DFT results

| compound | method | remark | inverse interface capacitance with frozen ions [m²/F] | added equivalent oxide thickness with frozen ions [Å] |
|---|---|---|---|---|
| film of triclinic HfZrO4(001) on cubic Fe(110) | r2SCAN+rVV10 | an idealized interface; this method failed its lab check | -1.0 | -0.4 |
| film of fluorite CaF2(110) on fcc Pt(110) | r2SCAN+rVV10 | an idealized interface; this method failed its lab check | 0.9 | 0.3 |